Computed values

Crystal & Space group & Functional & Volume [Å³ per atom] \\
\hline
orthorhombic Cu$_{5}$As & Cmmm, #65 & DFT-r2SCAN & 12.3 \\
monoclinic Ni$_{6}$TeSe$_{7}$ & Cm, #8 & rVV10 & 18.7 \\
MnPd3O6 & P2/m & r²SCAN+U & 10.8 \\
Re2C & R3m & DFT-r2SCAN & 11.6 \\